First-principles data

monoclinic barium strontium silver sulfide BaSrAg$_{4}$S$_{4}$ (space group C2/m, monoclinic) by PET-OMAD-S (machine-learned potential) => unit cell volume 442.8 Å³, number of formula units Z 2
tetragonal Al$_{3}$AsSb$_{2}$ (space group I-4m2, tetragonal) by PBEsol+D3(BJ) => unit cell volume 314.4 Å³, number of formula units Z 2
monoclinic sodium nickel iron oxide Na$_{2}$NiFeO$_{4}$ (space group P2/m, monoclinic) by r²SCAN => unit cell volume (16 atoms) 160.2 Å³
tetragonal SrCuSn intermetallic (space group P4/nmm, tetragonal) by r²SCAN => unit cell volume (6 atoms) 155.6 Å³